Calculated properties

r2SCAN predicts that Y6Ir5 (Immm) has an energy above hull of 11 meV/atom, a cohesive energy of 6.34 eV/atom, a states at Fermi level of 0.42 per eV per atom, an unenhanced Sommerfeld coefficient of 10.8 mJ/(mol K²), a density of 10.48 g/cm³ and a formation energy with spin-orbit coupling of -0.826 eV/atom. r2SCAN predicts that Zn3PtPd4 (Pmmm, orthorhombic) has an energy above hull of 53 meV/atom, a cohesive energy of 3.78 eV/atom, a states at Fermi level of 0.30 per eV per atom, an unenhanced Sommerfeld coefficient of 5.76 mJ/(mol K²), a density of 11.8 g/cm³ and a formation energy with spin-orbit coupling of -0.457 eV/atom. r2SCAN gives CaSr6Ba5 (Immm, orthorhombic) an energy above hull of 9 meV/atom, a cohesive energy of 1.93 eV/atom, a states at Fermi level of 0.71 per eV per atom, an unenhanced Sommerfeld coefficient of 19.9 mJ/(mol K²) and a density of 2.91 g/cm³. r²SCAN+rVV10 gives ZnCuBa4 (P4/mmm, tetragonal) an energy above hull of 34 meV/atom, a cohesive energy of 2.50 eV/atom, a states at Fermi level of 0.99 per eV per atom, an unenhanced Sommerfeld coefficient of 13.98 mJ/(mol K²) and a density of 4.58 g/cm³. r2SCAN predicts that GaCo5Sc2B2 (P4/mbm, tetragonal) has an energy above hull of 0.0 meV/atom, a cohesive energy of 5.16 eV/atom, a states at Fermi level of 0.22 per eV per atom, an unenhanced Sommerfeld coefficient of 5.3 mJ/(mol K²) and a density of 7.13 g/cm³. r2SCAN predicts that Sc3PdPt2 (P-3m1) has an energy above hull of 0.0 meV/atom, a cohesive energy of 5.79 eV/atom, a states at Fermi level of 0.56 per eV per atom, an unenhanced Sommerfeld coefficient of 7.92 mJ/(mol K²), a density of 9.85 g/cm³ and a formation energy with spin-orbit coupling of -1.182 eV/atom. r²SCAN+rVV10 gives La3SbAsO (P2_1/m, monoclinic) an energy above hull of 47 meV/atom, a cohesive energy of 5.71 eV/atom, a states at Fermi level of 0.40 per eV per atom, an unenhanced Sommerfeld coefficient of 5.64 mJ/(mol K²), a density of 5.84 g/cm³ and a formation energy with spin-orbit coupling of -2.148 eV/atom. r²SCAN+rVV10 gives Ca3NiSb3 (C2/m) an energy above hull of 83 meV/atom, a cohesive energy of 3.73 eV/atom, a states at Fermi level of 0.38 per eV per atom, an unenhanced Sommerfeld coefficient of 6.30 mJ/(mol K²), a density of 5.01 g/cm³ and a formation energy with spin-orbit coupling of -0.883 eV/atom.